compound	space group	case	functional	remark	result
Ga₅U₃	Cmmm	-	BEEF-vdW	-	bulk modulus B 101 GPa
Ir₄Ru₄Co	I4/mmm	-	r²SCAN	-	CIELAB lightness L* 90; a* 0.00; CIELAB b* (+ yellow, − blue) 2; C* (CIELAB color) 2
Ga₃InPSb₃	Pmm2	-	PET-OMat-S (machine-learned potential)	-	V/N 29.1 Å^3/atom
Rh₄CoHf₅	P4/mmm	-	r²SCAN	-	ΔE_f -0.79 eV atom⁻¹
AlB2-type vanadium diboride	-	-	PBEsol+DMFT	-	max. long-lived d moment (PM state) 0.120 Bohr magnetons; max. d-shell μ_inst 1.762 Bohr magnetons
largely disordered Pb/amorphous ZrO₂, interfacial oxygen 7 nm⁻²	-	-	r²SCAN	a learned potential made the glass; this method failed its lab check	effective workfunction Φ_eff 4.730 eV
HfCa₂O₄	Pbam	vacant oxygen site, at (x, y, z) = (0.23, 0.04, 0), Wyckoff 4g	r²SCAN with HSE06 band edges	further charges may be stable	spectral width of the emission at T = 300 K (h⁺ capture, initial q = +1) 0.66 eV
LiNpCl6	R-3	-	r²SCAN+rVV10	-	saturation magnetic polarisation J_s 0.12 T
CeZrN2Te	P21/m	-	r²SCAN	-	V/N 20.0 Å^3/atom
CaCoSnO4	Imma	-	r²SCAN+U	-	Curie-Weiss temperature θ_CW -16 K
(110) PbYb surface	P4/mmm	thickness t = 12.5 Å	LDA	-	work function Φ 3.59 eV
Ni₃Ge₂Si	Pmmn	-	r²SCAN	-	ΔE_f -0.22 eV atom⁻¹